Simulation summary

empressite (AgTe); DFT-PBE; unit-cell volume: 875.1 Å³; number of formula units Z: 16
Mn-Co-Ni compound Mn4Co3Ni (P4/mmm); MEAM (force field); unit-cell volume (8 atoms): 91.47 Å³
kesterite Cu2Se4SnZn; DFT-PBEsol; unit-cell volume (Z = 2): 362.3 Å³
Au2MgS2SeSiTe (Cc); DFT-PBEsol; unit-cell volume: 764.5 Å³; number of formula units Z: 4
Ta-Zn-Al compound TaZnAl2 (I4/mmm); vdW-DF3-opt2; unit-cell volume (Z = 2): 125.1 Å³; volume per atom: 15.64 Å³
Ir-Co-Al compound IrCo2Al (P4/mmm); MACE-MPA-0 (machine-learned potential) (remark: doubtful: it relaxed to a cell whose proportions differ from the given one's by over 8%); unit-cell volume: 49.24 Å³; number of atoms in the cell: 4
wurtzite CdTe (P63mc); DFT-PBEsol; unit-cell volume: 136.9 Å³; number of atoms in the cell: 4; volume per atom: 34.23 Å³
Mg4ZrTi3O12 (magnesium zirconium titanium oxide) (P-1); DFT-HSE06; unit-cell volume (20 atoms): 203.3 Å³; volume per atom: 10.16 Å³